Simulation summary

Calculations on Sr2FeCuO4 in C2/m (at 3 GPa) with PBE0 yield a magnetic moment of 0.00 μ_B/atom.